Simulation summary

When rhombohedral InBi2CaO6 [R3] is calculated with r2SCAN meta-GGA, the rate of change of the band gap with pressure is 25.3 meV/GPa, the calculated bandgap volume deformation potential α_V is -2.82 eV, the calculated hydrostatic deformation potential of the lowest direct gap (dE/d ln V) is -0.95 eV, the logarithmic derivative of the magnetic moment with respect to volume is 0.14 and the modulus of hydrostatic compression is 112 GPa.
We ran r2SCAN meta-GGA on trigonal Ga2Ti4CN [P-3m1] and found that its DOS at the Fermi level is 0.44 per eV per atom.